DFT results

According to r2SCAN meta-GGA, PbNi<sub>2</sub>Dy in Fm-3m has a cell volume V (Z = 4) of 276.9 Å³.
At the GGA-PBEsol level, trirutile VTa<sub>2</sub>O<sub>6</sub> shows a cell volume V (Z = 2) of 203.2 Å³.
According to GGA-PBE, 3R-AgScO<sub>2</sub> has a unit cell volume (hexagonal axes, 12 atoms) of 169.1 Å³.
According to r2SCAN meta-GGA, KB<sub>2</sub>BiO<sub>6</sub> in P-1 has a unit-cell volume of 134.8 Å³ and a number of formula units Z of 1.
At the MACE-MPA-0 (machine-learned potential) level, NbScSr<sub>4</sub>O<sub>8</sub> in C2/m shows a conventional cell volume of 424.5 Å³ and a number of atoms in the cell of 28.
According to GGA-PBE, HfTiGe2Si2 in F222 has a unit-cell volume (24 atoms) of 389.3 Å³ and a volume per atom of 16.22 Å³.
According to SCAN+rVV10, BiMg<sub>2</sub>SbO<sub>6</sub> in R-3 has a unit cell volume (hexagonal axes, Z = 3) of 374.6 Å³ and a volume per atom of 12.49 Å³.
According to r2SCAN meta-GGA, Zn<sub>9</sub>Ni<sub>2</sub>Ca in P6/mmm has a volume of the conventional unit cell of 180.4 Å³ and a number of atoms in the cell of 12.
At the PET-OMat-S (machine-learned potential) level, NaCrTeS4 in P2/m shows a unit cell volume of 167.4 Å³ and a number of formula units Z of 1.
According to SevenNet-0 (machine-learned potential), Nb<sub>2</sub>Mg<sub>3</sub>CaN<sub>6</sub> in P1 has a cell volume V of 161.4 Å³ and a number of atoms in the cell of 12.
According to r2SCAN+U, VLu<sub>5</sub>K<sub>6</sub>O<sub>12</sub> in P-3m1 has a unit cell volume (Z = 1) of 354.0 Å³.
According to HSE06 hybrid DFT, ZrHf<sub>2</sub>GeO<sub>8</sub> in I-4 has a cell volume (24 atoms) of 259.8 Å³.
At the PBE+U level, CsRb2Mn2F9 in P63/mmc shows a unit-cell volume (28 atoms) of 518.0 Å³.
At the revPBE level, fluorite-type Ga<sub>2</sub>Au shows a cell volume V (12 atoms) of 251.3 Å³.
According to r2SCAN meta-GGA, Ba8Sr7Ca8EuMo8O48 in P1 has a cell volume (Z = 1) of 1143 Å³ and a volume per atom of 14.29 Å³.
According to rVV10, SiCl4 in I-42m has a unit cell volume of 273.5 Å³ and a number of atoms in the cell of 10.